DFT results

Q: What does r²SCAN give for Hf2Mn3Ir(11-23) surface (space group R-3m, no. 166)?
A: The surface energy σ is 2.17 J/m^2.

Task: estimate the r²SCAN result for Heusler Fe2TiGa(210) surface (remark: perhaps lowered by a distortion).
Answer: surface energy σ 1.86 J/m^2

Q: What does r²SCAN+rVV10 give for Ge2Si2BrCl(10-11) surface (space group P-3m1, no. 164)?
A: The surface energy σ is 0.85 J/m^2.

Task: estimate the r²SCAN+rVV10 result for PbTe2(101) surface (space group I4/mcm, no. 140).
Answer: surface energy σ 0.39 J/m^2